BSE on r²SCAN predicts that H₂F₅Cl [Cm, No. 8] has a BSE core-exciton binding energy of the first Cl K-edge peak of 7.6 eV.